DFT results

PET-OMat-S+D3(BJ) (machine-learned potential) run on ordered W0.2Mo0.8Se2 (Cm, no. 8), 2D form, 1 layer finished: cleavage energy = 0.54 J/m²
r²SCAN+rVV10 run on Mg2Al2Se4S (P-3m1) (remark: without LO-TO splitting) finished: top optical phonon = 487 cm⁻¹